Computed values

Compound, Symmetry, Functional, Result
Al2CuRu, "Cmme, #67", r2SCAN meta-GGA, L* (CIELAB colour) 71; a* value 0.00; CIE b* 0.00; CIELAB chroma 0.00
YNi4Al8, I4/mmm, r2SCAN meta-GGA, L* (CIELAB colour) 75; a* value 1; CIE b* -3; CIELAB chroma 3
Sn2AgLa, "P4/nmm, #129", r2SCAN meta-GGA, L* (CIELAB colour) 76; a* value 0.00; CIE b* 2; CIELAB chroma 2
Ti2Mo5, R-3m, r2SCAN meta-GGA, L* (CIELAB colour) 83; a* value 0.00; CIE b* 3; CIELAB chroma 3
GaNi2Co2, "R-3m, #166", r2SCAN meta-GGA, L* (CIELAB colour) 81; a* value 2; CIE b* 3; CIELAB chroma 4
CuAcLaS4, "P2_1/m, #11", r2SCAN meta-GGA, L* (CIELAB colour) 54; CIE b* -2; CIELAB chroma 3
AlAu6Ca, "P4/mmm, #123", r2SCAN meta-GGA, L* (CIELAB colour) 86; a* value 1; CIE b* 16; CIELAB chroma 16
W3Al2Si4, C2, r2SCAN meta-GGA, L* (CIELAB colour) 74; a* value -1; CIE b* 0.00; CIELAB chroma 1
In9Ag3Sr, "C2/m, #12", r2SCAN meta-GGA, L* (CIELAB colour) 91; a* value 0.00; CIE b* -1; CIELAB chroma 1
Sr2Pd3Bi2, C2/m, r2SCAN+rVV10, L* (CIELAB colour) 74; a* value -1; CIE b* 4; CIELAB chroma 4
Al3Ga2Mg2, "C2/m, #12", r2SCAN meta-GGA, L* (CIELAB colour) 89; a* value -1; CIE b* -4; CIELAB chroma 4
ZnNi5Sc4, "P4/mmm, #123", r2SCAN meta-GGA, L* (CIELAB colour) 69; a* value 4; CIE b* 0.00; CIELAB chroma 4
Ga5PtPdSr, "Imm2, #44", r2SCAN meta-GGA, L* (CIELAB colour) 85; a* value -1; CIE b* 4; CIELAB chroma 4
Ru5Mo2SiB2, "P4/mbm, #127", r2SCAN meta-GGA, L* (CIELAB colour) 79; a* value 1; CIE b* 2; CIELAB chroma 2
Pd4ZrSc3, "R-3m, #166", r2SCAN meta-GGA, L* (CIELAB colour) 72; a* value 9; CIE b* 29; CIELAB chroma 30
Zn3Pd8La3, "C2/m, #12", r2SCAN meta-GGA, L* (CIELAB colour) 76; a* value 1; CIE b* 1; CIELAB chroma 2
CaCoGa2, R-3m, r2SCAN meta-GGA, L* (CIELAB colour) 81; a* value 1; CIE b* 9; CIELAB chroma 9
Pd5Pt6Al, Immm, r2SCAN meta-GGA, L* (CIELAB colour) 88; a* value 0.00; CIE b* 4; CIELAB chroma 4
ZrTiAl4, F-43m, r2SCAN meta-GGA, L* (CIELAB colour) 80; a* value -3; CIE b* 3; CIELAB chroma 4
Mg5Pd2Zn, Pbam, r2SCAN meta-GGA, L* (CIELAB colour) 89; a* value 0.00; CIE b* 5; CIELAB chroma 5
AgCu2Ca2, "C2/c, #15", r2SCAN meta-GGA, L* (CIELAB colour) 86; a* value -3; CIE b* 11; CIELAB chroma 12
Sr2Pt2Zn3, C2/m, r2SCAN meta-GGA, L* (CIELAB colour) 79; a* value 0.00; CIE b* 13; CIELAB chroma 13
Cu3Zn2Al8, Cmmm, r2SCAN meta-GGA, L* (CIELAB colour) 86; a* value -3; CIE b* -2; CIELAB chroma 4
Ag3Ba2P4, "Ibam, #72", r2SCAN meta-GGA, L* (CIELAB colour) 65; a* value -3; CIE b* -4; CIELAB chroma 5